We ran PET-OMat-S (machine-learned potential) on InGa2AlP4 in Aem2 and found that its volume of the unit cell is 707.9 Å³ and its number of formula units Z is 4. When MgZrRh in P4/nmm is calculated with PBEsol, the volume of the unit cell is 107.2 Å³ and the number of atoms in the cell is 6. We ran SevenNet-0 (machine-learned potential) on Ti$_{6}$Al$_{2}$C in Fm$\bar{3}$m and found that its volume of the unit cell is 559.0 Å³, its number of atoms in the cell is 36 and its volume per atom is 15.53 Å³. When CdSO₄ in Cmcm, orthorhombic is calculated with PBEsol, the volume of the unit cell is 292.4 Å³ and the number of atoms in the cell is 24. We ran HSE06 on ordered ZnS$_{0.4}$Te$_{0.6}$ in Imm2 and found that its volume of the unit cell (20 atoms) is 501.7 Å³. We ran LAK on KAg3ZrSe2S2 in Cmm2 and found that its volume of the unit cell (18 atoms) is 539.6 Å³. When CsCl-type TlBr in Pm$\bar{3}$m is calculated with PBE+SOC, the volume of the unit cell is 66.03 Å³, the number of formula units Z is 1 and the volume per atom is 33.01 Å³. When Rh2Ga in I4/mmm is calculated with r2SCAN, the volume of the unit cell (6 atoms) is 82.20 Å³ and the volume per atom is 13.70 Å³. When Ag$_{2}$In$_{2}$TeSe$_{3}$ in C2 is calculated with LDA, the volume of the unit cell is 444.3 Å³ and the number of formula units Z is 2. When InAsTe in Pnma is calculated with rev-vdW-DF2, the volume of the unit cell (Z = 4) is 363.0 Å³. When ScNiAs in Pnma is calculated with r2SCAN, the volume of the unit cell (12 atoms) is 181.8 Å³. When h-BN-type MgO is calculated with LDA, the volume of the unit cell (4 atoms) is 42.80 Å³. We ran PBEsol on RbScCdBr6 in P312 and found that its volume of the unit cell (Z = 1) is 319.6 Å³. We ran PBE on YTe in P6$_{3}$/mmc and found that its volume of the unit cell (8 atoms) is 235.4 Å³. When WTiSi2 in Pmc21 is calculated with PBE, the volume of the unit cell is 116.2 Å³ and the number of atoms in the cell is 8. When Zr$_{2}$Ti$_{2}$PbGa in I4mm is calculated with PBEsol, the volume of the unit cell (12 atoms) is 234.9 Å³. When La$_{2}$PNSe$_{4}$ in P2$_{1}$/c is calculated with r²SCAN+rVV10, the volume of the unit cell is 822.7 Å³ and the number of formula units Z is 4. We ran r2SCAN on HfGeO$_{4}$ in P4/mmm and found that its volume of the unit cell is 59.48 Å³ and its number of atoms in the cell is 6. We ran r2SCAN on CoRh$_{3}$Cu$_{4}$Al$_{8}$ in Imm2 and found that its volume of the unit cell (32 atoms) is 413.6 Å³. When TiTaAg2 in P-6m2 is calculated with r2SCAN, the volume of the unit cell (4 atoms) is 68.99 Å³ and the volume per atom is 17.25 Å³. When NaSbF$_{6}$ in Fm$\bar{3}$m is calculated with r2SCAN, the volume of the unit cell (Z = 4) is 566.5 Å³ and the volume per atom is 17.70 Å³. We ran r2SCAN on Pt$_{3}$H$_{2}$ in R$\bar{3}$c and found that its volume of the unit cell (hexagonal axes) is 323.1 Å³ and its number of atoms in the cell is 30. We ran r²SCAN+U on Sr$_{2}$CaMn$_{6}$O$_{9}$ in Immm and found that its volume of the unit cell is 462.2 Å³, its number of formula units Z is 2 and its volume per atom is 12.84 Å³. We ran MACE-MPA-0+D3(BJ) (machine-learned potential) on Ga$_{4}$SeS$_{3}$ in Cm and found that its volume of the unit cell is 365.6 Å³, its number of formula units Z is 2 and its volume per atom is 22.85 Å³.